formula  symmetry  case  theory  remark  result
CaZn2AlSi  I-4m2  neutral Ca vacancy, 25-atom cell  AM05  -  density of states within about 0.4 eV of the Fermi level 0.288 states/eV per atom
trigonal La2YO3 (lanthanum yttrium oxide)  P-3m1, No. 164  -  DFT-PBEsol  -  density of states within about 0.4 eV of the Fermi level 0.414 states/eV per atom
hexagonal TaMo2C3 (tantalum molybdenum carbide)  P-6m2, No. 187  -  WC  -  density of states within about 0.4 eV of the Fermi level 0.399 states/eV per atom
hexagonal Ti2SeS  P-6m2, No. 187  superlattice with 1/1 periodicity  DFT-r2SCAN  -  density of states within about 0.4 eV of the Fermi level 0.636 states/eV per atom
tetragonal TaVSi2AsP  P4mm, No. 99  -  DFT-HSE06  -  density of states within about 0.4 eV of the Fermi level 0.165 states/eV per atom; energy of mixing from TaVSi2As2 and TaVSi2P2 in the P4mm structure 29.57 meV/atom
orthorhombic intermetallic BaMgZnGa2  F222, No. 22  -  DFT-r2SCAN  -  density of states within about 0.4 eV of the Fermi level 0.423 states/eV per atom
NiPt2Au9  C2/m  -  r²SCAN+SOC  -  density of states within about 0.4 eV of the Fermi level 0.511 states/eV per atom
Cr3GaC  Cmcm  neutral N interstitial, 30-atom cell  DFT-HSE06  -  density of states within about 0.4 eV of the Fermi level 0.254 states/eV per atom; spin polarisation near the Fermi level -30.48 %; net spin moment of the cell 28.98 μB; largest spin moment on one atom 2.051 μB
trigonal Hf5Zr3C8 (hafnium zirconium carbide)  P3m1, No. 156  V_C^× (site 8 of 8), 48 atoms per supercell  rev-vdW-DF2  -  density of states within about 0.4 eV of the Fermi level 0.228 states/eV per atom
hexagonal W2Mo5C7 (tungsten molybdenum carbide)  P-6m2, No. 187  Ta_Mo (site 1 of 3), x_Ta = 6.67%  HSE12s  -  density of states within about 0.4 eV of the Fermi level 0.174 states/eV per atom
tetragonal Ca2Cu6P5 (calcium copper phosphide)  I4/mmm, No. 139  -  DFT-PBEsol  -  density of states within about 0.4 eV of the Fermi level 0.205 states/eV per atom
orthorhombic intermetallic BaCo2Ga3  Cmcm, No. 63  Ga_Co^×, 24 atoms per supercell  DFT-HSE06  -  density of states within about 0.4 eV of the Fermi level 0.422 states/eV per atom
monoclinic Ge5Si7C4  Pm, No. 6  uniaxial [001] strain of +1%  optPBE-vdW  -  density of states within about 0.4 eV of the Fermi level 0.081 states/eV per atom
B2 PdIn  -  Ga_Pd, on 1 of 16 sublattice sites  DFT-r2SCAN  -  density of states within about 0.4 eV of the Fermi level 0.318 states/eV per atom
IrCo4Ni  C2  -  BEEF-vdW  -  density of states within about 0.4 eV of the Fermi level 1.261 states/eV per atom; spin polarisation near the Fermi level -36.83 %; largest spin moment on one atom 1.730 μB
Zr2CoNi  P21/m  -  DFT-r2SCAN  -  density of states within about 0.4 eV of the Fermi level 0.773 states/eV per atom
BaPd2Au4  I4/mmm  neutral Ba vacancy, 28-atom cell  OFR2  doubtful  density of states within about 0.4 eV of the Fermi level 0.497 states/eV per atom
MnAu5  Amm2  -  SOGGA  -  density of states within about 0.4 eV of the Fermi level 0.393 states/eV per atom; largest spin moment on one atom 3.988 μB
orthorhombic intermetallic CaAuAl  Pnma, No. 62  -  rMS-RPBEl  -  density of states within about 0.4 eV of the Fermi level 0.427 states/eV per atom
La4Ga2Al4SnGe  Imm2  -  DFT-HSE06  -  density of states within about 0.4 eV of the Fermi level 0.353 states/eV per atom
tetragonal La2Pd4Ge3Si  P-4m2, No. 115  V_La^×, 30 atoms per supercell  optB88-vdW  -  density of states within about 0.4 eV of the Fermi level 0.520 states/eV per atom
trigonal intermetallic Mg3Y3PdGa2  P31m, No. 157  Ga_Mg^×, 27 atoms per supercell  LAK  -  density of states within about 0.4 eV of the Fermi level 0.566 states/eV per atom
orthorhombic Cu3SbSe4  Amm2, No. 38  -  BLYP  -  density of states within about 0.4 eV of the Fermi level 0.558 states/eV per atom
Ti2CuAl3  P-6m2  -  DFT-PBEsol  -  density of states within about 0.4 eV of the Fermi level 0.500 states/eV per atom